Simulation summary

| Crystal | Space group | Functional | Result |
|---|---|---|---|
| MnPd5Au2 | I4/mmm | r2SCAN | unit cell volume 248.6 Å³; number of atoms in the cell 16 |
| Li₂Mo₃S₄ | P1 | r2SCAN | unit cell volume (Z = 2) 296.6 Å³ |
| ZrSnSe₄ | Imm2 | rev-vdW-DF2 | unit cell volume 313.9 Å³; number of atoms in the cell 12 |
| ZnGeO₃ (zinc metagermanate) | Cm | PBEsol | unit cell volume 218.7 Å³; number of atoms in the cell 20 |
| ZrMo₂SnS₈ | P2 | rev-vdW-DF2 | unit cell volume 241.9 Å³; number of atoms in the cell 12 |
| BaSrSi₄ | F4̄3m | MACE-MPA-0 (machine-learned potential) | unit cell volume 559.2 Å³; number of atoms in the cell 24 |
| Ba₄PbS₅ | I4 | r2SCAN+rVV10 | unit cell volume (Z = 2) 630.8 Å³; volume per atom 31.54 Å³ |
| Ta₁₅VW₁₆O₈₇Se | R3m | r2SCAN+rVV10 | unit cell volume (hexagonal axes) 5551 Å³; number of formula units Z 3 |
| C10H8N14Zn | P-1 | r2SCAN+rVV10 | unit cell volume 711.5 Å³; number of formula units Z 2 |
| In₃GaAl₂Te₆ | Cm | HSE06+D3 | unit cell volume 811.4 Å³; number of atoms in the cell 24 |
| Er₅P₄S | I4/m | r2SCAN | unit cell volume (20 atoms) 432.8 Å³; volume per atom 21.64 Å³ |
| MgRh₄Se₈ | F4̄3m | r2SCAN | unit cell volume (52 atoms) 1154 Å³ |
| C₈H₂₄Cl₂AuN₄O₈ | P1̄ | r2SCAN+D3(BJ) | unit cell volume 421.4 Å³; number of atoms in the cell 47 |
| K₃InNb₂O₈ | P3̄m1 | r2SCAN | unit cell volume (Z = 1) 232.5 Å³; volume per atom 16.61 Å³ |
| C2HCl5 | Pnma | r2SCAN+D4 | unit cell volume (Z = 4) 683.6 Å³ |
| Sc₄CPb₂ | I4/mmm | PBEsol | unit cell volume (Z = 2) 294.3 Å³ |